r²SCAN predicts that monoclinic SrAlSiN3 in No. 9 has an electronic permittivity by r2SCAN of 4.56.
r²SCAN predicts that Cs2CaSiO4 in I-4 has an electronic permittivity by r2SCAN of 2.92.
r²SCAN predicts that tetragonal LiInS2 in No. 115 has an electronic permittivity by r2SCAN of 4.72.
r²SCAN gives monoclinic Si2N2IBr in No. 7 an electronic permittivity by r2SCAN of 3.81.
r²SCAN predicts that orthorhombic NaBaAs in No. 62 has an electronic permittivity by r2SCAN of 7.84.
r²SCAN gives trigonal Mg2PbP2 in No. 164 an electronic permittivity by r2SCAN of 12.94.
r²SCAN gives BeP2O6 in C2/c an electronic permittivity by r2SCAN of 2.02.
r²SCAN predicts that orthorhombic RbAgTe in No. 62 has an electronic permittivity by r2SCAN of 7.00.
r²SCAN gives monoclinic Y(CO3)(OH)·H2O in No. 4 an electronic permittivity by r2SCAN of 2.74.
r²SCAN gives CuC4N3 in Cc an electronic permittivity by r2SCAN of 2.97.
r²SCAN gives orthorhombic RbAsO2 in No. 72 an electronic permittivity by r2SCAN of 2.86.
r²SCAN predicts that rhombohedral Lu3GaO6 in No. 148 has an electronic permittivity by r2SCAN of 3.88.
r²SCAN predicts that monoclinic NaNb3O8 in No. 8 has an electronic permittivity by r2SCAN of 4.84.
r²SCAN gives ZrGeO4 in I41/a an electronic permittivity by r2SCAN of 4.53.
r²SCAN gives cubic KBrCl2 in No. 205 an electronic permittivity by r2SCAN of 3.05.
r²SCAN predicts that rhombohedral KYS2 in No. 166 has an electronic permittivity by r2SCAN of 4.42.
r²SCAN gives monoclinic NaAlSeS in No. 15 an electronic permittivity by r2SCAN of 4.14.
r²SCAN predicts that monoclinic KNa2BP2 in No. 12 has an electronic permittivity by r2SCAN of 3.97.